Calculated properties

r2SCAN predicts that Pb5SnS4Se2 (P-3m1) (+2.4% biaxial strain in the (11-20) plane, other dimensions held) has an energy relative to the unstrained cell of 12.02 meV/atom and a mean in-plane stress, positive in tension of 2.788 GPa.